DFT results

| Formula | Space group | System | measured | Theory | Remark | Result |
|---|---|---|---|---|---|---|
| Al4GaRhSc | P4/mmm | - | - | r2SCAN | - | absorption of a small sphere in water (400 to 700 nm) 13 μm²/μm³; absorption of a small sphere in water (700 to 1350 nm) 6.4 μm²/μm³ |
| YAtBr2 | C2/m | - | - | HSE06 | - | calculated band gap 3.8 eV |
| ZnY2S4 | Pnma | - | - | r2SCAN shifted to the HSE06 gap | - | refractive index at long wavelengths 2.30; electronic permittivity 5.31; refractive index at 589 nm 2.42; birefringence at long wavelengths 0.013; birefringence at 589 nm 0.017; Abbe number 16 |
| PtMnCa2O6 | C2/m | - | - | r2SCAN+U | - | Neel temperature 69 K; mean field temperature 91 K; Curie Weiss temperature 88 K; magnon bandwidth 31 meV; fastest magnon speed 1.5 km/s; slowest magnon speed 1.2 km/s |
| K3ErSi3O8(OH)2 | Pnma | interstitial Si | - | HSE06 | further charges may be stable; 4f levels left out | transition level above valence band (+2/+1) 3.66 eV; transition level below conduction band (+2/+1) 2.88 eV; transition level above valence band (+1/0) 5.11 eV; transition level below conduction band (+1/0) 1.43 eV |
| Ba2Ag2HfS5 | C2/m | - | - | DD-RSH-CAM+SOC | - | calculated smallest direct gap 1.980 eV |
| In12GeBi3 | P4/mmm | - | - | r2SCAN | - | states at Fermi level with spin-orbit coupling 0.50 per eV per atom |
| In3Zr3Sc | - | (0001)-cut slab, about 12 Å thick (on the ordered crystal's own axes), with Al for the outermost In | - | r2SCAN | - | density of states within about 0.2 eV of the Fermi level 0.802 states/eV per atom |
| Y3Rh2Al9 | Immm | - | - | r2SCAN | - | absorption of a small sphere in water (400 to 700 nm) 14 μm²/μm³; absorption of a small sphere in water (700 to 1350 nm) 3.9 μm²/μm³ |
| SnK4O4 | P-1 | - | - | r2SCAN | - | field gradient Vzz (Sn) -3.63 ×10²¹ V/m²; field gradient's asymmetry (Sn) 0.54 |
| CoCs5O2Te | P4/mmm | - | - | r2SCAN+rVV10 | - | energy above hull 0.0 meV/atom; cohesive energy 3.16 eV/atom; density 4.42 g/cm³; formation energy with spin-orbit coupling -1.259 eV/atom |
| WYN3 | Ama2 | at 300 K | - | r2SCAN | - | lattice thermal conductivity 6.1 W/(m K); isotopically pure lattice thermal conductivity 6.1 W/(m K); lattice thermal conductivity in 100 nm grains 3.9 W/(m K); lattice thermal diffusivity 3.0 mm²/s; isochoric heat capacity 2.07 MJ/(m³ K); heat capacity weighted anharmonic linewidth percent of frequency 2.2 |
| MoNbMg2O6 | R3 | - | - | r2SCAN+U | - | field gradient Vzz (Nb) 1.36 ×10²¹ V/m²; field gradient's asymmetry (Nb) 0.00; quadrupole coupling size (Nb) 10.5 MHz; highest NQR line (Nb) 1.75 MHz; field gradient Vzz (Mo) 0.77 ×10²¹ V/m²; field gradient's asymmetry (Mo) 0.00 |
| ordered In0.5Al0.5P | P3m1 | - | In0.5Al0.5P (alloy, F-43m): smallest direct gap 2.61 eV (film, 6e+17 carriers per cm³, p-type cladding layer in laser structure, photoreflectance) | GW (G₀W₀@HSE06) | - | calculated band gap 2.5 eV |
| ZnYPO | P4/nmm | - | - | r2SCAN+SOC | - | valence spin splitting 0.00 meV; valence spin splitting coefficient α 0.00 eV Å; conduction spin splitting 0.00 meV; conduction spin splitting coefficient α 0.00 eV Å |
| InGeSb | P3m1 | - | - | PBEsol | - | volume 25 Å³/atom |
| hexagonal Ti2GaC (0001) deposited on trigonal Ag2F (01-11) | - | - | - | r2SCAN+rVV10 | - | work of separation 4.13 J/m²; shortest distance across 2.07 Å; contact potential 0.12 eV |
| Cr4SbSe8 | R-3m | Se-site S (3-fold site), 1 in 16 | - | PBEsol | - | density of states within about 0.4 eV of the Fermi level 0.446 states/eV per atom; spin polarisation near the Fermi level 88.32 %; net spin moment of the cell 22.07 μB; largest spin moment on one atom 3.018 μB |
| KLiPuO3 | P21/m | - | - | r2SCAN | - | magnetic moment 0.7 μB/atom |
| VCu2S4 | P-42m | two-dimensional structure, 2 layers | - | r2SCAN+D3(BJ) | - | cleavage energy 0.4 J/m2 |
| Pb2SiS4 | P2_1/c | - | - | r2SCAN shifted to the HSE06 gap | - | refractive index at long wavelengths 2.62; electronic permittivity 6.86; refractive index at 589 nm 2.82; birefringence at long wavelengths 0.098; birefringence at 589 nm 0.132; Abbe number 9.9 |
| Ca3SbN | Pm-3m | - | - | GW (G₀W₀@r2SCAN) | - | calculated least direct gap 1.49 eV; quasiparticle weight at valence top 0.75; quasiparticle weight at conduction bottom 0.78; calculated band gap with spin-orbit coupling 1.38 eV; calculated least direct gap with spin-orbit coupling 1.38 eV |
| Ba2Sc2B4O11 | C2/c | - | - | r2SCAN | - | shear modulus 38.4 GPa; Young's modulus 102 GPa; Poisson ratio 0.33; density 4.14 g/cm³; hydrostatic bulk modulus 96.9 GPa; universal anisotropy index 2.5 |
| ScLa2CaTe4 | P2/m | - | - | r2SCAN+rVV10 | - | permittivity at 633 nm (ε1) 1.6; permittivity at 633 nm (ε2) 2.6 |
| Tm2NdLi3Se6 | C2/m | - | - | r2SCAN shifted to the HSE06 gap | 4f levels left out | calculated onset above band gap 1.10 eV; onset of direct absorption at 10 per μm 3.54 eV; direct absorption at 589 nm 0.00 per μm; efficiency of an ideal solar cell 0.5 μm thick by direct absorption 1.4 % |
| MgSr5Se4S2 | C2/m | - | - | r2SCAN | - | mean distance from S to its 6 nearest neighbours 3.010 Å; mean distance from Se to its 6 nearest neighbours 3.062 Å |
| SrGe6N8 | Imm2 | - | - | r2SCAN | signs depend on the cell's orientation | second-harmonic coefficient (d33) -8.38 pm/V; second-harmonic coefficient (d32) 3.28 pm/V; second-harmonic coefficient (d31) 1.23 pm/V |
| Zn2Pd9Mo | P4/mmm | - | - | r2SCAN | - | plasma frequency 3.19 eV; rms Fermi velocity 2.96 ×10⁵ m/s; resistivity times mean free path 17.5 ×10⁻¹⁶ Ω m²; lowest plasma frequency 2.00 eV; highest plasma frequency 3.64 eV; resistivity times mean free path along best axis 14.5 ×10⁻¹⁶ Ω m² |
| PuH2 | Fm-3m | - | - | r2SCAN | - | elastic constant (C11) 107 GPa; elastic constant (C12) 51.0 GPa; elastic constant (C44) 60.4 GPa |
| SrCl2·6H2O | P321 | mobile electrons | - | r2SCAN+SOC | - | Seebeck coefficient at 300 K (doping 1e+18 per cm³) -396 μV/K; Seebeck coefficient at 300 K (doping 1e+19 per cm³) -206 μV/K; Seebeck coefficient at 300 K (doping 1e+20 per cm³) -64 μV/K |
| WInYO6 | P4_2nm | - | - | r2SCAN | - | bulk over shear modulus 2.48; longitudinal sound speed 6.39 km/s; transverse sound speed 3.27 km/s; mean sound speed 3.67 km/s; Debye temperature 465 K; minimum lattice thermal conductivity 1.3 W/(m K) |
| Sc2HfRu3Si3 | Amm2 | - | - | r2SCAN | - | states at the Fermi level per eV per atom of its element (Sc 3d) 0.23; states at the Fermi level per eV per atom of its element (Hf 5d) 0.30; states at the Fermi level per eV per atom of its element (Ru 4d) 0.36; states at the Fermi level per eV per atom of its element (Si 3p) 0.11 |